Simulation summary

- AgZnIn4 [P4/mmm]: r2SCAN E_above_hull 0.0 meV/atom, cohesive energy of the solid 2.37 eV atom⁻¹, Fermi-level density of states 0.36 per eV per atom, band-structure Sommerfeld coefficient γ_band 5.10 mJ/(mol K²), crystallographic density D_x 7.40 g/cm^3
- rhombohedral Al3La2Mg [R-3m, rhombohedral]: r2SCAN E_above_hull 0.0 meV/atom, cohesive energy of the solid 3.84 eV atom⁻¹, Fermi-level density of states 0.52 per eV per atom, band-structure Sommerfeld coefficient γ_band 7.38 mJ/(mol K²), crystallographic density D_x 4.51 g/cm^3
- hexagonal Co10CuPd [P-6m2, hexagonal], (2+2) SL: PBEsol+DMFT electronic specific heat coefficient 152.5 mJ/(mol K²)
- monoclinic Nb4Si3 [C2/c, monoclinic]: PET-MAD, harmonic, on a structure that the potential relaxed and DFT didn't edge ratio ν_high/ν_low of the lowest-lying vibrational band gap predicted by an ML potential (1 for a gapless spectrum) 1.13, MLIP zero-point energy E_ZPE 45.3 meV/atom, vibrational entropy at 298 K from a machine-learning potential 173.6 J/(mol K)